PET-OMat-S (machine-learned potential) gives HgIn4Bi4Se (R3m, #160) a volume of the unit cell (hexagonal axes) of 1160 Å³ and a number of formula units Z of 3.
PBEsol gives VCo (Pm-3m) a unit cell volume (2 atoms) of 23.31 Å³.
PBEsol gives cubic SrTiO3 (Pm-3m) a volume of the conventional unit cell (5 atoms) of 59.00 Å³.
LDA gives WHfS4 (Pmma) a unit cell volume (12 atoms) of 222.3 Å³ and a volume per atom of 18.53 Å³.
r²SCAN+rVV10 predicts that Si3CCl8 (P-1) has a unit cell volume (24 atoms) of 579.8 Å³.
PBE predicts that AgCo (R-3m, #166) has a conventional cell volume (hexagonal axes) of 88.19 Å³ and a number of atoms in the cell of 6.
r²SCAN gives Be2PbZnTe4 (P3m1) a volume of the unit cell of 231.8 Å³ and a number of formula units Z of 1.
MACE-MPA-0 (machine-learned potential) predicts that Pd10Pb2BiSb (I4/mmm) has a volume of the unit cell of 525.0 Å³ and a number of atoms in the cell of 28.
rigid-ion Morse (force field) gives Zr2TiGeO8 (Cm) a unit-cell volume (24 atoms) of 321.4 Å³ and a volume per atom of 13.39 Å³.
rVV10 predicts that TiSnSSe3 (Cm, #8) has a conventional cell volume of 291.3 Å³ and a number of atoms in the cell of 12.
r²SCANh gives Mg15BeSnSi15As24P8 (P1, #1) a volume of the unit cell (64 atoms) of 1445 Å³ and a volume per atom of 22.58 Å³.
HISS predicts that NiW3B4 (Cm, #8) has a unit cell volume of 157.2 Å³ and a number of atoms in the cell of 16.